Calculated properties

Calculations on phi-AgIn2 (biaxially strained by -3% in the (001) plane, cell otherwise fixed) with DFT-r2SCAN yield a lowest optical phonon at the zone centre (negative if imaginary) of 50.33 cm⁻¹. Calculations on a Li dopant on a Be site in Zn3BeTe4 (zinc beryllium telluride) (P-43m, #215) (in the growth regime where the defect forms most readily) with r2SCAN+rVV10 with HSE06 band edges yield a formation energy with Fermi level at valence band top (charge 0) of 0.83 eV and a formation energy with Fermi level at valence band top (charge -1) of 0.92 eV. With DFT-r2SCAN, we obtain for CdAl2Se2S2 (C2, #5) an electron mass (at 13° from c) of 0.23 m_e, an electron mass (at 13° from the normal to the bc plane) of 0.24 m_e and an electron mass (along b) of 0.34 m_e. With DFT-r2SCAN, we obtain for CaCu5-type lanthanum pentanickel a magnetic moment of 0.29 μB/atom. With DFT-PBEsol, we obtain for intermetallic CaAg5Cd (I-4m2, #119) a formation energy of -0.18 eV/atom. Calculations on Cs4RuO4 (cesium ruthenium oxide) (C2/m, #12) with r2SCAN+rVV10 yield a bulk modulus of 32 GPa. With r2SCAN+D3(BJ)-ATM, we obtain for a neutral Ag-site vacancy (site 1 of 2) in intermetallic MgAg6Al (P4/mmm, #123) (32-atom cell, μ_i = μ_i(pure element)) a formation energy of 0.92 eV. Calculations on the (100) tantalum diboride surface (I4_1/amd, #141) (9.5 Å thick film) with N12 (remark: doubtful: it includes the strain energy of another functional's geometry) yield a surface energy of 3.06 J/m2.